Formula & Space group & System & experimental value & Functional & Result \\
\hline
CuBe$_{2}$GaTe$_{4}$ & I$\bar{4}$2m & - & - & HSE06 with spin–orbit coupling & a-axis Seebeck coefficient α$_{a}$ (undoped, T = 900 K) 29 μV K⁻¹; c-axis Seebeck coefficient α$_{c}$ (undoped, T = 900 K) -108 μV K⁻¹ \\
CrMn$_{3}$ & P4/mmm & - & - & r2SCAN meta-GGA & 11 component of the elastic stiffness tensor in Voigt notation 188 GPa; 12 component of the elastic stiffness tensor in Voigt notation 1.5 GPa; 13 component of the elastic stiffness tensor in Voigt notation 52.9 GPa; 33 component of the elastic stiffness tensor in Voigt notation 151 GPa; 44 component of the elastic stiffness tensor in Voigt notation 84.2 GPa; 66 component of the elastic stiffness tensor in Voigt notation 19.0 GPa \\
Th$_{2}$Ru & I4/mcm & - & - & r2SCAN meta-GGA & magnetic moment per atom 0.00 μB/atom \\
BaSr$_{2}$MgSi$_{2}$O$_{8}$ & P$\bar{3}$m1 & at 600 kelvin & - & r2SCAN meta-GGA & median mean free path of heat-carrying phonons 1.2 nm; median group velocity of heat-carrying phonons 2.4 km s⁻¹; thermal-conductivity-weighted median phonon lifetime 0.65 ps \\
CaLaAlGeO$_{6}$ & R3 & interstitial H & - & r2SCAN meta-GGA & E$_{bind}$ (single H interstitial) -3.29 eV; relaxation volume Ω$_{rel}$ of an interstitial hydrogen atom 14.1 Å³; change in total magnetic moment of the cell on adding one H atom 1 Bohr magnetons \\
CsLiPbSe$_{2}$(100) surface & C2/m & film 7.6 angstroms in thickness & - & r2SCAN meta-GGA & valence band maximum below the vacuum level 4.38 eV \\
Rb2Na2BaSb2 & R-3m & - & - & r2SCAN+rVV10 & occupation n_4p per Rb atom 6.0; Rb 4p-band center vs. VBM (occupied states) -12.34 eV; occupation n_5p per Ba atom 6.0; Ba 5p-band center vs. VBM (occupied states) -13.64 eV; occupation n_5s per Sb atom 1.8; Sb 5s-band center vs. VBM (occupied states) -7.65 eV \\
Si (silicon) & P2$_{1}$/m & - & Si (phase not stated): band gap = 1.12 eV (indirect, intrinsic) & GFN1-xTB (tight binding) & calculated largest gap near E$_{F}$ 0.672 eV; calculated energy gap between occupied and unoccupied states 0.672 eV \\
NaLa$_{2}$TaO$_{6}$ & P2$_{1}$/c & at 300 kelvin & - & r2SCAN meta-GGA & frequency below which phonons contribute 50% of κ$_{L}$ in 100 nm grains 54 cm⁻¹; frequency below which phonons contribute 90% of κ$_{L}$ in 100 nm grains 263 cm⁻¹ \\
BaAg$_{8}$As$_{4}$ & I4/m & - & - & r2SCAN meta-GGA & density of states at the Fermi energy 0.30 per eV per atom \\
Ca$_{2}$AgBiS$_{4}$ & Fmm2 & Tb at the Ca position, growth conditions giving the lowest defect formation energy & - & r2SCAN with HSE06 band edges & formation energy (charge +1, Fermi level at VBM) -0.49 eV; formation energy (charge 0, Fermi level at VBM) 0.82 eV \\
Cu$_{2}$In$_{2}$SeS$_{3}$(20$\bar{1}$) surface & C2 & Cu-terminated, with Se beneath, from the bulk band edges & - & r2SCAN meta-GGA & surface electron affinity 4.82 eV \\